Within r2SCAN+rVV10, AgBiO2 [P21/m] is found to have a G of 16.9 GPa, a Young's modulus E of 45.9 GPa, a Poisson's ratio (μ) of 0.36, a calculated density of 8.34 g cm⁻³, a bulk modulus −V(∂P/∂V) of 51.2 GPa and a universal elastic anisotropy index of 5.0.